Within G0W0 from r²SCAN (with r²SCAN's spin-orbit coupling added), Cs7O2I3 (Cmmm, orthorhombic) is found to have a computed least direct gap by G0W0 with spin-orbit coupling of 2.56 eV and a computed excess of the least direct gap over the band gap by G0W0 with spin-orbit coupling of 0.00 eV.
LaNpN2Te (Cmcm, orthorhombic) was studied in DFT (r2SCAN), where its site moments (Np) equals 1.95 μB, its site moments (N) equals -0.16 μB and its site moments (Te) equals -0.04 μB.
Within DFT (r2SCAN), ε-titanium(II) oxide is found to have a formation energy of -2.8 eV/atom. Measurements on TiO (phase not stated) find a formation enthalpy of -542.9 kJ/mol (298 K).
Within DFT (r2SCAN), Sc5IrGa2 (I4/mcm, tetragonal) is found to have a nearest neighbours (Ga–Ga) of 2.43 Å, a nearest neighbours (Sc–Ga) of 2.74 Å and a nearest neighbours (Sc–Ir) of 2.89 Å.
Within r²SCAN+rVV10, CdScInCl6 (P312, trigonal) is found to have an electron effective mass of 3.30 m_e.
Within hybrid DFT (HSE06), the (010) surface of wolframite-type ScNbO4 (P2/c) (17.0 Å film) is found to have a mean distance to the nearest neighbour of 1.919 Å, a distance between the film's outermost nuclei of 15.72 Å and a shortest distance between two atoms of 1.839 Å.
Sc5AgGa2 (I4/mcm, tetragonal) was studied in DFT (r2SCAN), where its resistivity times mean free path along worst axis equals 36.2 ×10⁻¹⁶ Ω m².
LaPd2PtSi (I4mm, tetragonal) was studied in DFT (r2SCAN) (remark: metallic, and in good metals electrons carry most of the heat), where its bulk over shear modulus equals 2.99, its longitudinal sound speed equals 4.40 km/s, its transverse sound speed equals 2.12 km/s, its mean sound speed equals 2.38 km/s, its Debye temperature equals 267 K and its minimum lattice thermal conductivity equals 0.68 W/(m K).